crystal & symmetry & theory & result \\
\hline
Hg$_{3}$YLu$_{2}$ & P$\bar{3}$m1 & r2SCAN & cell volume (Z = 1) 145.7 Å³ \\
Ta4AuGa & I422 & r2SCAN & cell volume (12 atoms) 210.6 Å³ \\
TaGaCo$_{2}$S$_{6}$ & R3m & r²SCAN+rVV10 & cell volume (hexagonal axes) 2011 Å³; number of atoms in the cell 120; volume per atom 16.76 Å³ \\
tantalum nickel sulfide & Cmcm & MS2 & cell volume (Z = 4) 671.0 Å³ \\